DFT results

| crystal | space group | case | method | γ_avg [J m-2] | azimuthally averaged mean surface stress (tensile > 0) [N/m] |
|---|---|---|---|---|---|
| GaCo4Mn3 | #139 | (101) surface plane, terminated by a half layer of Co over Mn, Co and Mn and, on the other side, terminated by a half layer of Co over Ga | r2SCAN | 2.43 | -0.6 |